Calculated properties

orthorhombic NbRuO$_{4}$ (Cmmm, #65); DFT-PBEsol; volume of the conventional unit cell (Z = 2) 133.4 Å³; volume per atom 11.12 Å³
orthorhombic Na$_{2}$SrCdSb$_{2}$ (Pmc2$_{1}$, #26); DFT-PBEsol; volume of the conventional unit cell (12 atoms) 344.9 Å³
trigonal YbMg$_{2}$Sb$_{2}$ (P$\bar{3}$m1, #164); r2SCAN+rVV10; volume of the conventional unit cell (5 atoms) 137.4 Å³
cubic Pd$_{3}$In (Fm$\bar{3}$m, #225); DFT (LDA); volume of the conventional unit cell 244.6 Å³; number of formula units Z 4
orthorhombic LiZn$_{2}$BO$_{4}$ (Pmn2$_{1}$, #31); DFT-r2SCAN; volume of the conventional unit cell (Z = 2) 151.8 Å³
orthorhombic Zr$_{3}$Rh$_{2}$PdIn$_{2}$Al (Amm2, #38); DFT-r2SCAN; volume of the conventional unit cell 333.0 Å³; number of atoms in the cell 18
KPF6 (R-3m); DFT-PBE; volume of the conventional unit cell (hexagonal axes, 24 atoms) 351.1 Å³
tetragonal HfPd$_{2}$Cu (I4/mmm, #139); HISS+SOC; volume of the conventional unit cell (Z = 2) 122.4 Å³; volume per atom 15.30 Å³
orthorhombic NiGe (Pnma); DFT-PBE; volume of the conventional unit cell 109.8 Å³; number of atoms in the cell 8; volume per atom 13.73 Å³
rhombohedral SrMg$_{2}$Cu (R3m, #160); DFT-PBEsol; volume of the conventional unit cell (hexagonal axes, 12 atoms) 314.5 Å³
trigonal BaCa$_{8}$Pd (P$\bar{3}$1m, #162); DFT-r2SCAN; volume of the conventional unit cell 415.3 Å³; number of formula units Z 1
monoclinic Mg$_{2}$Cr$_{5}$C$_{3}$ (P2$_{1}$/m, #11); DFT-r2SCAN; volume of the conventional unit cell (Z = 8) 944.0 Å³; volume per atom 11.80 Å³
orthorhombic TiTa$_{2}$NiSi$_{4}$ (Pmm2, #25); DFT-r2SCAN (remark: doubtful: it relaxed to a cell whose proportions differ from the given one's by over 8%); volume of the conventional unit cell 115.4 Å³; number of formula units Z 1
tetragonal ZrTiN$_{2}$ (P4/mmm, #123); DFT-r2SCAN; volume of the conventional unit cell 43.81 Å³; number of atoms in the cell 4
C8H7BrSe2 (P-1); r2SCAN+D3(BJ); volume of the conventional unit cell 459.5 Å³; number of atoms in the cell 36
Fe3Al (Fm-3m); PBE+D3; volume of the conventional unit cell (Z = 4) 183.5 Å³
Sn4S5Te3 (Cm); SevenNet-l3i5 (machine-learned potential); volume of the conventional unit cell 685.9 Å³; number of formula units Z 2; volume per atom 28.58 Å³
triclinic TiBr$_{2}$Cl (P1, #1); rVV10; volume of the conventional unit cell (Z = 2) 208.3 Å³
hexagonal LaPd$_{4}$In$_{6}$ (P$\bar{6}$m2, #187); DFT-r2SCAN; volume of the conventional unit cell 230.1 Å³; number of atoms in the cell 11
orthorhombic La$_{2}$AcSb$_{3}$ (Immm, #71); r2SCAN+rVV10; volume of the conventional unit cell (12 atoms) 434.2 Å³
monoclinic Cd$_{2}$Sn$_{2}$As$_{3}$P (C2, #5); r2SCANh; volume of the conventional unit cell 438.1 Å³; number of formula units Z 2; volume per atom 27.38 Å³
tetragonal Bi$_{2}$O$_{2}$Te (I4/mmm, #139); MACE-MPA-0 (machine-learned potential); volume of the conventional unit cell (10 atoms) 205.7 Å³
monoclinic TiAl$_{5}$TaCr$_{2}$ (Cm, #8); PET-OMat-S (machine-learned potential); volume of the conventional unit cell (Z = 2) 267.9 Å³; volume per atom 14.88 Å³
tetragonal Hf$_{2}$GaSb$_{3}$ (P$\bar{4}$m2, #115); DFT-r2SCAN; volume of the conventional unit cell (Z = 1) 132.7 Å³